We ran DFT (r2SCAN) on Sr₂Pd₉Sn₄ in P-3m1, No. 164 and found that its average QTAIM charge of Sr is 1.40 e, its average QTAIM charge of Pd is -0.53 e and its average QTAIM charge of Sn is 0.49 e.

We ran DFT (r2SCAN) on the BaNiS₂(110) surface in P4/nmm, No. 129 (terminated by a half-occupied layer of S over BaNiS) and found that its sphere-integrated magnetisation of the outermost nickel atoms is 1.26 μB.

We ran DFT (r2SCAN) on Ba₂YAlO₅ in P2₁/c, No. 14 and found that its maximum phonon frequency is 813 cm⁻¹, its highest zone-center longitudinal optical phonon frequency is 810 cm⁻¹, its DOS-weighted average phonon frequency ω_av is 305 cm⁻¹, its Debye temperature from the mean lattice vibrational frequency is 585 K, its largest gap in the phonon spectrum is 43 cm⁻¹ and its vibrational energy at 0 K is 56.8 meV per atom.

When LiCaMgAlS₄ in Pc, No. 7 is calculated with DFT (r2SCAN) (remark: without LO-TO splitting), the highest-frequency Γ mode without LO–TO splitting is 461 cm⁻¹.